Simulation summary

formula; symmetry; case; functional; remark; result
Rb2(C6HO4Cl2)2(C6H2O4Cl2)·6H2O; P-1; Cl vacancy, site 2i at 0.12 0.62 0.15, in equilibrium with the phases into which the crystal would decompose; r2SCAN+rVV10 with HSE06 band edges; further charges may be stable; formation energy at the VBM for charge state +1 -0.45 eV
KLi5Bi2; P3m1; -; PBEsol+D3(BJ); -; atomic volume 23.4 A^3/atom
BaBi₂O₄; Fd-3m; -; TASK; doubtful; harmonic mean of the directional hole effective masses 3.942 mₑ
BaSr₂Ga; I4/mmm; -; r²SCAN; metallic, and in good metals electrons carry most of the heat; "Pugh's ratio B/G 1.51; longitudinal speed of sound 2.95 km/s; transverse sound velocity 1.75 km/s; average sound speed v_avg 1.94 km/s; Debye temperature 163 K; minimum phonon thermal conductivity 0.29 W m-1 K-1"
K₂MoO₃S; C2/m; -; r²SCAN; -; "upper limit of the phonon spectrum 921 cm⁻¹; frequency of the uppermost LO branch as q → 0 921 cm⁻¹; arithmetic mean of the phonon frequencies 276 cm⁻¹; TD derived from the average phonon frequency 530 K; maximum phonon gap 330 cm⁻¹; phonon zero-point energy EZP 51.4 meV per atom"
Bi₂Cu₅B₄O₁₄; P-1; -; r²SCAN; -; atomic volume 11.9 A^3/atom
ScHfZr₂O; P4/mmm; -; r²SCAN; -; "ε2 at 0.5 eV excluding the intraband (Drude) term 42; ε2 at 0.75 eV excluding the intraband (Drude) term 40; ε2 at 1 eV excluding the intraband (Drude) term 37; ε2 at 1.25 eV excluding the intraband (Drude) term 28; ε2 at 1.5 eV excluding the intraband (Drude) term 23; ε2 at 2 eV excluding the intraband (Drude) term 23"
Cd₂Zn₂Se₃Te; Cm; -; HSEsol; -; atomic volume 26.4 A^3/atom
LaMo₂O₇F; P2/c; -; r²SCAN; -; "electric field gradient (EFG) Vzz at lanthanum nuclei -5.36 ×10²¹ V/m²; La-site field-gradient asymmetry parameter 0.82; magnitude of the La quadrupole coupling constant 26.7 MHz; highest La NQR frequency 5.31 MHz; electric field gradient (EFG) Vzz at molybdenum nuclei 12.1 ×10²¹ V/m²; Mo-site field-gradient asymmetry parameter 0.39"
NiAuS₂; R-3m; -; r²SCAN; -; "average QTAIM charge of Ni 0.79 e; average QTAIM charge of Au 0.16 e; average QTAIM charge of S -0.48 e"
Ti₂Ni₂GaSb; I-42d; calculated at 600 K; r²SCAN; -; "κL along a 6.6 W m-1 K-1; κ_lat (b axis) 6.6 W m-1 K-1; c-axis lattice thermal conductivity 6.1 W m-1 K-1"
Mg2CdTeSe2; Cmc21; Se migration by the interstitial mechanism, path: the easiest; r2SCAN+rVV10 on a learned potential's paths; -; migration barrier Em 0.47 eV
Sc2(HPO3)3; P63/m; at 300 K; r²SCAN; -; median velocity of phonons carrying heat along the worst-conducting direction 1.3 km/s
rhombohedral Sb₂TeSe₂ (0001)/tetragonal Ca₂ZnN₂ (001) heterojunction; -; -; r2SCAN+rVV10 with HSE06 band edges; -; CBO (Sb₂TeSe₂ relative to Ca₂ZnN₂) -1.56 eV
Pb2Zn3(PO4)2(TeO3)2; P21/c; -; r²SCAN; -; atomic volume 13.8 A^3/atom
CdSb-type zinc monoarsenide (001) covered by hexagonal zirconium (0001); -; -; r2SCAN+rVV10; -; "minimum atom–atom distance between film and substrate 2.59 Å; interfacial dipole -0.14 eV"